Computed values

Compound	Space group	Method	Remark	Result
A15 Ta3Si	Pm-3n	r2SCAN	-	unit cell volume 132.5 Å³; number of atoms in the cell 8
CaAl2Si2	P-3m1	PET-OMAD-S (machine-learned potential)	-	unit-cell volume 103.1 Å³; number of formula units Z 1; volume per atom 20.61 Å³
Mg2MnRuAl2	Cmmm	PBEsol	-	unit cell volume (Z = 2) 219.0 Å³
Sr2AlNbO6	I4/m	HSE06	doubtful	volume of the conventional unit cell 234.5 Å³; number of atoms in the cell 20
ordered Sn0.75Si0.25O2	Cmmm	PBE	-	volume of the conventional unit cell 272.5 Å³; number of atoms in the cell 24
YbPO4	I41/amd	PBE	-	volume of the conventional unit cell (Z = 4) 290.9 Å³
FeOCl	Pmmn	LDA	-	volume of the conventional unit cell 79.38 Å³; number of formula units Z 2
Ag8Ru8O27	P-1	r2SCAN	-	volume of the unit cell (Z = 1) 609.3 Å³
Mg2Cd2HgTe5	Imm2	PBEsol	-	unit-cell volume 677.9 Å³; number of formula units Z 2
Cd2SSe	P3m1	Stillinger-Weber (force field)	-	unit-cell volume (16 atoms) 419.7 Å³
rock salt CdS	-	LDA	-	cell volume 151.9 Å³; number of formula units Z 4
AlBN2	P-6m2	PBE+D3(BJ)	-	volume of the conventional unit cell 52.56 Å³; number of atoms in the cell 4